Calculated properties

compound & symmetry & system & theory & result & observed \\
\hline
TaRuSb & F-43m & - & DFT-r2SCAN & equilibrium volume at 300 K 19.53 Å³/atom; ρ(300 K) 11.44 g/cc; static-lattice bulk modulus 192 GPa; K(T = 0 K) 190 GPa; K(T = 300 K) 187 GPa; isobaric heat capacity at 300 K 71.1 J/(mol K) & - \\
2H-ZnSe & - & under 1 GPa & DFT-PBEsol & lowest ω_opt(Γ) (< 0 if imaginary) 52.63 cm-1; average linear thermal expansion coefficient at 300 K 6.256 10⁻⁶/K; linear thermal expansivity normal to the c-axis at 300 K 6.386 10⁻⁶/K; CTE ∥ c at 300 K 5.995 10⁻⁶/K; macroscopic Grüneisen parameter at 300 K 0.733; C_p(300 K) 47.40 J/(mol K) & ZnSe (F-43m) at ambient pressure: linear thermal expansion coefficient 7.8 10⁻⁶/K (polycrystal, CVD), linear thermal expansion coefficient 7.1 10⁻⁶/K (273 K), Grüneisen parameter 0.75 (high-temperature value, thermal expansion), heat capacity 49 J/(mol K) (300 K); ZnSe (zincblende, F-43m) at ambient pressure: linear thermal expansion coefficient 7.6 10⁻⁶/K \\